Computed values

Calculations on Co2TiGa (Fm-3m) with r2SCAN (remark: metallic, and in good metals electrons carry most of the heat) yield a bulk-to-shear modulus ratio of 1.60, a longitudinal sound velocity of 6.38 km/s, a transverse elastic wave velocity vt of 3.73 km/s, an average sound speed v_avg of 4.13 km/s, a θD of 533 K and a minimum lattice thermal conductivity κ_min of 1.4 W m⁻¹ K⁻¹.
Calculations on CaMg2NpO6 (R3) with HSE06 yield a theoretical band-gap energy of 4.11 eV.
With r2SCAN+DMFT at 600 K with a fixed double counting, we obtain for MnTiN (P4/nmm) (double counting: fixed, bands: r2scan, kelvin: 600) a magnetic-ion share of the DMFT DOS at the gap edge where that share is smaller (0 if gapless or if a wide band sets the gap) of 0.00 %.
With r2SCAN, we obtain for hexagonal Hf3Zr3CoGa2 (P-62m, no. 189) a magnetic moment at the Hf site of 0.07 μB, a magnetic moment at the Zr site of 0.05 μB and a magnetic moment at the Co site of 0.14 μB.
With r2SCAN, we obtain for trigonal InSnSb (P3m1, no. 156) a phonon cutoff energy of 17 meV.
Calculations on amorphous Ga13Se55Te32 with r2SCAN+rVV10 (remark: a learned potential made the glass; this method failed its lab check; its conductivities tend to be low) yield a κAF at 100 K of 0.127 W m⁻¹ K⁻¹, a κAF at 150 K of 0.133 W m⁻¹ K⁻¹, a κAF at 200 K of 0.135 W m⁻¹ K⁻¹, a κAF at 250 K of 0.136 W m⁻¹ K⁻¹, a κAF at 400 K of 0.138 W m⁻¹ K⁻¹ and a κAF at 500 K of 0.138 W m⁻¹ K⁻¹.
With SCAN, we obtain for monoclinic ZrGeO4 (C2/m, no. 12) (remark: doubtful: it includes the strain energy of another functional's geometry) a formation energy of -2.73 eV/atom.
With r2SCAN, we obtain for orthorhombic YHf4N6 (Cmcm, no. 63) an Y-site Vzz of 10.2 ×10²¹ V/m² and an EFG asymmetry parameter η at the Y site of 0.48.
With r2SCAN+SOC, we obtain for tetragonal Ni4Rh4Pt (I4/mmm, no. 139) a magnetocrystalline anisotropy K of 3.11 MJ/m³, an E_MCA of 0.28 meV per magnetic atom, a μ₀H_K of 10 T, a magnetic hardness parameter √(K/(μ₀M_s²)) of 2.58, an upper bound on (BH)_max of 117 kJ/m³ and a spin part of the magnetisation of 0.77 T.
Calculations on orthorhombic Mg2Ag7 (Cmcm, no. 63) with r2SCAN yield an unscreened Drude ħω_p of 7.56 eV, a smallest principal value of unscreened ħω_p of 7.31 eV, a lowest-energy plasmon of 7.20 eV, a −Re(ε)/Im(ε) at a wavelength of 633 nm of 4.4, a total solar absorptance of an opaque surface of 12 % and a daylight transmittance of a 10 nm film of 46 %.
Calculations on a hydrogen dopant on an oxygen site in amorphous LaO (atomic ratio La:O = 40:60) with HSE06 (remark: this method failed its lab check; a learned potential made the glass; the carrier often lies away from the defect) yield a standard deviation over sites of the 0/-1 transition level above the valence band edge of 0.05 eV and a standard deviation over sites of the +1/-1 transition level above the valence band edge of 0.11 eV.
Calculations on monoclinic K2CdCrCl6 (P2_1/c, no. 14) with r2SCAN+U+rVV10 yield a formation energy of -1.72 eV/atom.
Calculations on KLuW2O8 (C2/c) with r2SCAN yield an energy above the ground-state hull of 0.0 meV/atom, a cohesive energy per atom of 6.41 eV/atom, a density ρ of 7.64 g/cm^3 and a ΔHf (incl. SOC) of -2.750 eV/atom.
Calculations on Ti2Nb2C3 (C2/m) with r2SCAN yield a G of 135 GPa and an E of 336 GPa.
With r2SCAN+U, we obtain for monoclinic BaMn3(P2O7)2 (P2_1/c, no. 14) an energy above the ground-state hull of 0.0 meV/atom and a density ρ of 3.85 g/cm^3.
With r2SCAN, we obtain for monoclinic La2MnZrS6 (P2_1/c, no. 14) a mean vibrational wavenumber of the La sublattice of 99 cm-1, a mean vibrational wavenumber of the Mn sublattice of 136 cm-1, a mean vibrational wavenumber of the Zr sublattice of 160 cm-1 and a mean vibrational wavenumber of the S sublattice of 221 cm-1.
With DD-RSH-CAM, we obtain for an aluminum dopant on a tungsten site in 2H-WSe2 (remark: further charges may be stable) a zero-phonon transition energy for electron capture by the q = 0 defect of 0.95 eV, a relaxation energy for electron capture in charge state 0 of 0.06 eV, a photoluminescence peak energy for radiative recombination of a conduction-band electron with the defect in charge state 0 of 0.89 eV and a PL band width W(300 K) for electron capture by the 0 state of 0.13 eV.
Calculations on a chlorine vacancy defect in monoclinic C6H5Cl2NaO4S (P2_1/c, no. 14) (atomic position 4e: 0.42, 0.69, 0.92) with r2SCAN+rVV10 with HSE06 band edges (remark: further charges may be stable) yield a ZPL energy for hole capture by the -1 charge state of 3.71 eV, a lattice relaxation energy for hole capture by the -1 charge state of 0.70 eV, an average phonon energy for hole capture in charge state -1 of 103 meV, a classical barrier for nonradiative hole capture in charge state -1 of 3.24 eV, a luminescence band maximum for radiative capture of a hole by the defect with charge -1 of 3.01 eV and a free-to-bound emission linewidth at 300 K (hole capture in charge state -1) of 0.64 eV.
Calculations on cubic NiH (Fm-3m, no. 225) with r2SCAN yield an ε1 at 633 nm of -4.8 and an absorptive part ε2 of the complex permittivity for 633 nm light of 10.
With r2SCAN+SOC, we obtain for a tin dopant on a magnesium site (next to 3 Mg, 3 Pd and 1 Zn) in trigonal Mg6Pd2Zn (P-3m1, no. 164) (1-in-24 replacement) (remark: doubtful: it includes the strain energy of another functional's geometry) a substitution energy of -0.06 eV.
With r2SCAN, we obtain for tetragonal SrLaZn2 (P4/mmm, no. 123) a volume scaling exponent of the magnetic moment of 1.21 and a bulk modulus of elasticity of 36.7 GPa.
With r2SCAN+rVV10, we obtain for rhombohedral LaYAs2 (R-3m, no. 166) a N(EF) of 0.061 per eV per atom.
With r2SCAN, we obtain for tetragonal Ba2Pd4PtSn3 (P-4m2, no. 115) an ε1 at 633 nm of -4.6 and an absorptive part ε2 of the complex permittivity for 633 nm light of 12.
Calculations on Si41C39 (Cm) with r2SCAN yield a cell volume per atom of 10.5 Å3/atom.